Compound, Space group, Functional, Result
ZrHfO4, R-3m, PBE, unit cell volume (hexagonal axes) 198.4 Å³; number of formula units Z 3
RbBF4, Pnma, r2SCAN+rVV10, unit cell volume (Z = 4) 348.7 Å³
YAgCuIn, F-43m, WC, unit cell volume (16 atoms) 304.2 Å³; volume per atom 19.01 Å³
ordered Sn0.25Si0.25Ge0.5, P3m1, GFN1-xTB (tight binding), unit cell volume (4 atoms) 102.2 Å³; volume per atom 25.54 Å³
Mg6S5Se, C2/m, PBEsol, unit cell volume 427.7 Å³; number of formula units Z 2; volume per atom 17.82 Å³
TaRu3In2, P4/mmm, HISS, unit cell volume 95.15 Å³; number of formula units Z 1; volume per atom 15.86 Å³
RhIn2Ga, P4_2/mnm, r2SCAN+rVV10, unit cell volume 327.7 Å³; number of formula units Z 4
ordered Ba0.5Ca0.5TiO3, P4mm, PBE, unit cell volume (10 atoms) 130.2 Å³; volume per atom 13.02 Å³
NaMnAs, P4/nmm, PBE, unit cell volume (6 atoms) 119.9 Å³; volume per atom 19.98 Å³
WNbGe2, P-6m2, r2SCAN+SOC, unit cell volume (4 atoms) 65.77 Å³
Ba2Ta4Nb3O8S2, I4/mmm, r2SCAN, unit cell volume 583.3 Å³; number of formula units Z 2
PrClF2, P21/m, r2SCAN, unit cell volume (Z = 2) 146.2 Å³; volume per atom 18.28 Å³